First-principles data

## Hf6MoSb2 in P-62m
r2SCAN meta-GGA results
bulk resistivity times mean free path along the axis where the product is largest: 48.8 ×10⁻¹⁶ Ω m²

## SrSi6 in Cmcm
r2SCAN meta-GGA results
bulk resistivity times mean free path along the axis where the product is largest: 64.7 ×10⁻¹⁶ Ω m²